Computed values

formula	space group	case	method	remark	result
Zn$_2$Sn$_2$AsP$_3$	No. 5	positive charge carriers (holes)	HSE06 with spin–orbit coupling	-	peak thermoelectric power factor per relaxation time at 300 K for a thermopower magnitude of 100 μV/K or more 10 ×10¹⁰ W/(m K² s)
MgBeTe2	P-4m2	electrons	HSE06 with spin–orbit coupling	-	peak thermoelectric power factor per relaxation time at 600 K for a thermopower magnitude of 100 μV/K or more 32 ×10¹⁰ W/(m K² s)
SrIn$_2$Se$_2$S$_2$	No. 66	positive charge carriers (holes)	r2SCAN with spin–orbit coupling	-	peak relaxation-time-normalized power factor at 300 K 11 ×10¹⁰ W/(m K² s); peak relaxation-time-normalized power factor at 600 K 25 ×10¹⁰ W/(m K² s); peak relaxation-time-normalized power factor at 900 K 34 ×10¹⁰ W/(m K² s)
Ba$_3$SnO	No. 74	conduction-band electrons	r2SCAN with spin–orbit coupling	The undoped crystal's own electrons and holes change the coefficient by 10 μV/K or more up to 10¹⁹ per cm³ at 300 K, up to 10²⁰ at 600 K and up to 10²⁰ at 900 K, and the second set's often at heavier doping and lower temperature too. Those values, of which some even have their sign reversed, hang on the gap, and on giving electrons and holes the same relaxation time. r2SCAN can close a real gap	peak thermoelectric power factor per relaxation time at 300 K for a thermopower magnitude of 100 μV/K or more 5.1 ×10¹⁰ W/(m K² s); peak thermoelectric power factor per relaxation time at 600 K for a thermopower magnitude of 100 μV/K or more 12 ×10¹⁰ W/(m K² s)
ZnRh$_2$Se$_4$	No. 227	conduction-band electrons	r2SCAN with spin–orbit coupling	The undoped crystal's own electrons and holes change the coefficient by 10 μV/K or more up to 10¹⁸ per cm³ at 600 K and up to 10¹⁹ at 900 K, and the second set's often at heavier doping and lower temperature too. Those values hang on the gap, and on giving electrons and holes the same relaxation time. r2SCAN usually makes a gap too narrow. HSE06 gives these bands a gap of 1.17 eV	peak relaxation-time-normalized power factor at 300 K 12 ×10¹⁰ W/(m K² s); peak relaxation-time-normalized power factor at 600 K 45 ×10¹⁰ W/(m K² s); peak relaxation-time-normalized power factor at 900 K 81 ×10¹⁰ W/(m K² s)
AgAlGeS$_4$	No. 82	conduction-band electrons	r2SCAN with spin–orbit coupling	-	peak relaxation-time-normalized power factor at 300 K 19 ×10¹⁰ W/(m K² s); peak relaxation-time-normalized power factor at 600 K 34 ×10¹⁰ W/(m K² s); peak relaxation-time-normalized power factor at 900 K 38 ×10¹⁰ W/(m K² s)
γ-SeO$_2$	-	conduction-band electrons	r2SCAN with spin–orbit coupling	-	peak relaxation-time-normalized power factor at 300 K 9.5 ×10¹⁰ W/(m K² s); peak relaxation-time-normalized power factor at 600 K 19 ×10¹⁰ W/(m K² s); peak relaxation-time-normalized power factor at 900 K 25 ×10¹⁰ W/(m K² s)
TiSn$_2$O$_6$	No. 136	conduction-band electrons	HSE06 with spin–orbit coupling	-	peak thermoelectric power factor per relaxation time at 600 K for a thermopower magnitude of 100 μV/K or more 15 ×10¹⁰ W/(m K² s)
trirutile Li$_2$TiF$_6$	-	conduction-band electrons	HSE06 with spin–orbit coupling	The electrons are so heavy that they may hop rather than move in bands, which the calculation assumes	peak relaxation-time-normalized power factor at 300 K 3.8 ×10¹⁰ W/(m K² s); peak relaxation-time-normalized power factor at 600 K 2.7 ×10¹⁰ W/(m K² s); peak relaxation-time-normalized power factor at 900 K 2.1 ×10¹⁰ W/(m K² s)
grumiplucite (Bi$_2$HgS$_4$)	-	conduction-band electrons	HSE06 with spin–orbit coupling	-	peak relaxation-time-normalized power factor at 300 K 3.6 ×10¹⁰ W/(m K² s); peak relaxation-time-normalized power factor at 600 K 8.9 ×10¹⁰ W/(m K² s); peak relaxation-time-normalized power factor at 900 K 14 ×10¹⁰ W/(m K² s)
LaCuOS	No. 129	positive charge carriers (holes)	r2SCAN with spin–orbit coupling	-	peak relaxation-time-normalized power factor at 300 K 12 ×10¹⁰ W/(m K² s); peak relaxation-time-normalized power factor at 600 K 24 ×10¹⁰ W/(m K² s); peak relaxation-time-normalized power factor at 900 K 34 ×10¹⁰ W/(m K² s)
orthorhombic LaScO$_3$	-	positive charge carriers (holes)	HSE06 with spin–orbit coupling	-	peak relaxation-time-normalized power factor at 300 K 15 ×10¹⁰ W/(m K² s); peak relaxation-time-normalized power factor at 900 K 27 ×10¹⁰ W/(m K² s)
Sr$_3$Ge$_2$B$_6$O$_{16}$	No. 2	conduction-band electrons	HSE06 with spin–orbit coupling	-	peak relaxation-time-normalized power factor at 300 K 3.1 ×10¹⁰ W/(m K² s); peak relaxation-time-normalized power factor at 600 K 8.4 ×10¹⁰ W/(m K² s); peak relaxation-time-normalized power factor at 900 K 14 ×10¹⁰ W/(m K² s)
Y$_2$ZnS$_4$	No. 227	conduction-band electrons	r2SCAN with spin–orbit coupling	-	peak relaxation-time-normalized power factor at 300 K 2.1 ×10¹⁰ W/(m K² s); peak relaxation-time-normalized power factor at 600 K 5.7 ×10¹⁰ W/(m K² s); peak relaxation-time-normalized power factor at 900 K 10 ×10¹⁰ W/(m K² s)
Ag2GeP2	I-42d	electrons	r2SCAN with spin–orbit coupling	The undoped crystal's own electrons and holes change the coefficient by 10 μV/K or more up to 10¹⁹ per cm³ at 300 K, up to 10¹⁹ at 600 K and up to 10²⁰ at 900 K, and the second set's often at heavier doping and lower temperature too. Those values hang on the overlap, and on giving electrons and holes the same relaxation time. r2SCAN can close a real gap. HSE06 gives these bands a gap of 0.19 eV	peak thermoelectric power factor per relaxation time at 900 K for a thermopower magnitude of 100 μV/K or more 10 ×10¹⁰ W/(m K² s)
Y3BiO7	P-1	electrons	r2SCAN with spin–orbit coupling	-	peak relaxation-time-normalized power factor at 300 K 3.4 ×10¹⁰ W/(m K² s); peak relaxation-time-normalized power factor at 600 K 8.1 ×10¹⁰ W/(m K² s); peak relaxation-time-normalized power factor at 900 K 11 ×10¹⁰ W/(m K² s)